{"compound": "trigonal Au1 Sr2", "space_group": "P-3m1", "method": "r2SCAN-L", "unit cell volume [Å³]": 126.0, "number of atoms in the cell": 3, "volume per atom [Å³]": 42.01}
{"compound": "YScOSe2", "space_group": "Pnma", "method": "r2SCAN", "unit cell volume (Z = 4) [Å³]": 403.6}
{"compound": "monoclinic Cl4 Hg1 Pb1 Tl2", "space_group": "C2/m", "method": "r2SCAN+rVV10", "unit cell volume (Z = 2) [Å³]": 472.3}
{"compound": "orthorhombic Au1 Cd1 O6 Pb2", "space_group": "Cmmm", "method": "PBEsol", "unit cell volume [Å³]": 289.4, "number of atoms in the cell": 20}